First-principles data

Task: estimate the DFT-r2SCAN result for the magnesium gallium chromium sulfide MgGaCrS4 (space group Imma).
Answer: bulk modulus 85 GPa

Task: estimate the DFT-r2SCAN result for intermetallic SrBe13 (space group Fm-3c).
Answer: bulk modulus 96 GPa

Task: estimate the r2SCAN+U+rVV10 result for manganese orthosilicate (space group Fddd).
Answer: bulk modulus 138 GPa
Measurements on Mn2SiO4 (Pnma) find a bulk modulus of 129 GPa.

Task: estimate the DFT-r2SCAN result for the thallium lanthanum telluride TlLaTe4 (space group P4/nbm).
Answer: bulk modulus 30 GPa

Q: What does DFT-r2SCAN give for intermetallic WZn6 (space group Fm-3m)?
A: The bulk modulus is 115 GPa.

Q: What does DFT-r2SCAN give for intermetallic Ca4Al5 (space group P6_3/mmc)?
A: The bulk modulus is 44 GPa.

Q: What does r2SCAN+rVV10 give for rhombohedral Sn2K2O3?
A: The bulk modulus is 36 GPa.

Q: What does DFT-r2SCAN give for the tantalum vanadium carbide Ta2VC2 (space group R-3m)?
A: The bulk modulus is 271 GPa.

Q: What does DFT-r2SCAN give for intermetallic Nb3Mo2Fe (space group Cmmm)?
A: The bulk modulus is 199 GPa.

Task: estimate the DFT-r2SCAN result for Y2CdTe (space group Cmcm).
Answer: bulk modulus 62 GPa

Task: estimate the r2SCAN+rVV10 result for C12H20Cl8N2Ni3O2 (space group P-1).
Answer: bulk modulus 19 GPa

Q: What does PET-OMat-S (machine-learned potential) give for YScAu2Cd2 (space group P4mm) (2 + 2 superlattice)?
A: The bulk modulus is 78 GPa.